Computed values

FeCoNi2 (space group Pmm2) / SevenNet-0 (machine-learned potential) / cell volume V (Z = 3) 132.4 Å³ / volume per atom 11.04 Å³
cubic BeZrIrAl (space group F-43m) / GGA-PBEsol / cell volume V (16 atoms) 235.3 Å³ / volume per atom 14.70 Å³
tetragonal Ti3ReNi2 (space group P4/mmm) / r2SCAN+rVV10 / cell volume V 83.09 Å³ / number of atoms in the cell 6 / volume per atom 13.85 Å³
monoclinic BeZn2Te2Se (space group Cm) / PBE0+SOC / cell volume V 595.1 Å³ / number of atoms in the cell 24
CrNbVO6 (space group Cm) / r²SCAN / cell volume V 379.4 Å³ / number of formula units Z 4 / volume per atom 10.54 Å³
tetragonal Sc5Pd2Bi (space group I4/mcm) / r²SCAN / cell volume V 689.6 Å³ / number of atoms in the cell 32
tetragonal GeSi9 (space group I-4) / PET-OMat-S (machine-learned potential) / cell volume V 413.9 Å³ / number of formula units Z 2
CsScP2Se7 (space group C2) / r2SCAN+rVV10 / cell volume V (Z = 2) 643.7 Å³
γ-molybdenum monocarbide / GGA-PBE / cell volume V 20.75 Å³ / number of atoms in the cell 2
monoclinic potassium metasilicate (space group P21/c) / B3LYP (remark: it relaxed far from the starting structure) / cell volume V (72 atoms) 1274 Å³
monoclinic Pr2Mn17C2 (space group C2/m) / GGA-PBE / cell volume V 538.9 Å³ / number of formula units Z 2 / volume per atom 12.83 Å³
cubic Li3Ir (space group Fm-3m) / r²SCAN / cell volume V (16 atoms) 208.3 Å³
rhombohedral Y2Si (space group R-3m) / PET-OMat-S (machine-learned potential) / cell volume V (hexagonal axes) 268.8 Å³ / number of atoms in the cell 9 / volume per atom 29.87 Å³
orthorhombic NbW2HfSe8 (space group Pmm2) / rev-vdW-DF2 / cell volume V 261.9 Å³ / number of atoms in the cell 12 / volume per atom 21.83 Å³
orthorhombic TaTiSi2 (space group Cmmm) / GGA-PBE / cell volume V 122.8 Å³ / number of formula units Z 2
tetragonal W2Be (space group I4/mcm) / GGA-PBEsol / cell volume V 154.3 Å³ / number of atoms in the cell 12